Computed values

r2SCAN with HSE06 band edges gives N incorporated on the O sublattice in La2TiO5 [Pnma] (site 4c at 0.26 0.25 0.38) a ZPL of the conduction-band-to-defect transition (initial charge state 0) of 3.08 eV, an average phonon energy for electron capture in charge state 0 of 57 meV, a lower-bound estimate of the Huang–Rhys parameter S for electron trapping in charge state 0 of 23.5, a classical electron capture barrier ΔE_b (initial charge 0) of 0.56 eV and a peak emission energy E_em for electron capture at charge 0 (if radiative) of 1.74 eV. r2SCAN meta-GGA predicts that Pd8SnSi2 [C2/m] has an orbital-resolved DOS at E_F for Pd 4d (eV⁻¹ per Pd atom) of 0.24, an orbital-resolved DOS at E_F for Sn 5s (eV⁻¹ per Sn atom) of 0.073, an orbital-resolved DOS at E_F for Sn 5p (eV⁻¹ per Sn atom) of 0.42 and an orbital-resolved DOS at E_F for Si 3p (eV⁻¹ per Si atom) of 0.36.